Ba3Rh7B6 (F222)
functional: DFT (r2SCAN)
total magnetic moment per formula unit: 0.00 μB

SbSeBr (P3m1)
functional: r²SCAN+rVV10
magnetic moment: 0.00 μB/formula unit

NaCuTe2 (P4/nmm)
functional: r²SCAN+rVV10
net moment: 0.00 μB/formula unit

IrB (P-6m2)
functional: DFT (r2SCAN)
net moment per formula unit: 0.00 μB

Ni3Cd (P6_3/mmc)
functional: DFT-PBEsol
remark: another spin order may be lower
magnetic moment per formula unit: 1.09 μB

rutile VO2
functional: DFT (LDA)
M_tot per f.u.: 0.94 Bohr magnetons

Li2USe3 (C2/m)
functional: DFT (r2SCAN)
total magnetic moment per formula unit: 2.00 μB

Y2Ru2Al (C2/c)
functional: DFT (r2SCAN)
magnetic moment per formula unit: 0.00 μB

W2RuFe3 (Ama2)
functional: PW91
remark: another spin order may be lower
magnetic moment per formula unit: 2.17 μB

Zr4CoSi (P4/mcc)
functional: DFT (r2SCAN)
net magnetic moment: 0.1 μB/formula unit

ScBi2FeO6 (R3)
functional: DFT (r2SCAN)
remark: another spin order may be lower
total spin moment per formula unit: 4.99 μB

LiAgCrF6 (C2)
functional: r²SCAN+U
M_tot per f.u.: 2.00 Bohr magnetons

Cs9Ni8O17 (Cm)
functional: r²SCAN+U
remark: the magnetic order is undecided
net magnetic moment: 8.00 μB/formula unit

CaMg2Fe2O5 (Cm)
functional: DFT (r2SCAN)
magnetic moment per formula unit: 0.00 μB

MnAl6 (Cmcm)
functional: DFT (r2SCAN)
magnetic moment: 0.00 μB per formula unit

BaYbF4 (I41/amd)
functional: DFT (r2SCAN)
magnetic moment per formula unit: 0.00 μB

LaRhGe (Pnma)
functional: DFT (r2SCAN)
total magnetic moment: 0.00 μB/formula unit

Li2AgTcF8 (Cmmm)
functional: DFT (r2SCAN)
total spin moment: 0.00 μB/formula unit

Ba2Zn3Ga (P6/mmm)
functional: DFT (r2SCAN)
magnetic moment: 0.00 μB per formula unit

Ta2AlC MAX phase (P63/mmc)
functional: DFT-PBEsol
net magnetisation: 0.00 μB per formula unit

Zn2GeTe4 (I-4)
functional: r²SCAN+rVV10
magnetic moment: 0.00 μB per formula unit

Ca7Ti8TcO24 (Pm)
functional: DFT (r2SCAN)
remark: the magnetic order is undecided
magnetic moment per formula unit: 5.00 μB

MnFeSi8 (Cmmm)
functional: LDA+SOC
M_tot per f.u.: 0.32 Bohr magnetons

Eu5Sn2As6 (Pbam)
functional: PBE+U
magnetic moment: 34.96 μB per formula unit

LaAsSe (C2/m)
functional: r²SCAN+rVV10
total spin moment: 0.00 μB/formula unit

Yb4Sb2O (I4/mmm)
functional: DFT (r2SCAN)
net moment: 0.00 μB/formula unit

TiNb3S6 (P6322)
functional: r²SCAN+rVV10
remark: the magnetic order is undecided
total magnetic moment: 1.0 μB per formula unit

AlBS3 (P6_1)
functional: HSEsol
net moment per formula unit: 0.00 μB

MgTaCo2 (P4/mmm)
functional: r²SCAN+rVV10
remark: other calculations of this phase find no net moment
total magnetic moment: 1.28 μB/formula unit

La3AgIn2Se8 (Cmc2_1)
functional: DFT (r2SCAN)
magnetic moment: 0.00 μB/formula unit

Ba2CuTaO6 (Fm-3m)
functional: DFT (r2SCAN)
total magnetic moment: 0.00 μB per formula unit

Au2Co2TeO6 (C2/m)
functional: OFR2
remark: another spin order may be lower
magnetic moment: 6.00 μB/formula unit